First-principles data

| crystal | space group | method | remark | magnetic moment [μB/formula unit] |
|---|---|---|---|---|
| trigonal KNiRhCl$_{6}$ | #163 | r²SCAN | another spin order may be lower | 2.00 |
| monoclinic Hf$_{2}$FeCo$_{6}$ | #12 | GGA-PBEsol | another spin order may be lower | 7.7 |
| hexagonal RbCuTe | #194 | r²SCAN | - | 0.00 |
| YbAgSb | Pnma | r²SCAN | - | 0.00 |